With HSE06 hybrid DFT, we obtain for Co9 Cu1 Sn2 (No. 164) (remark: doubtful) a unit-cell volume of 161.1 Å³ and a number of atoms in the cell of 12.
Calculations on Ga4 Ir3 Pd1 (No. 123) with r2SCAN meta-GGA yield a cell volume (Z = 1) of 112.2 Å³.
Calculations on CuZn15Hf16O48 (P1) with r2SCAN meta-GGA yield a conventional cell volume (80 atoms) of 936.0 Å³.
With r2SCAN+SOC, we obtain for Cu2 Hf1 Nb1 Si4 (No. 99) a unit cell volume (8 atoms) of 115.9 Å³ and a volume per atom of 14.49 Å³.
With r2SCAN meta-GGA, we obtain for Ti3W4C7 (P3m1) a unit cell volume of 143.9 Å³ and a number of atoms in the cell of 14.
With CHGNet 0.3.0 (machine-learned potential), we obtain for CuPt-ordered InAs0.5Sb0.5 a cell volume V (hexagonal axes) of 392.4 Å³ and a number of atoms in the cell of 12.
Calculations on Al4ZrC4 (P-3m1) with PET-OMat-S (machine-learned potential) yield a volume of the conventional unit cell (18 atoms) of 214.8 Å³.
With r2SCAN meta-GGA, we obtain for Al7 Nb2 Ru1 Ti2 (No. 44) a unit-cell volume of 373.6 Å³ and a number of formula units Z of 2.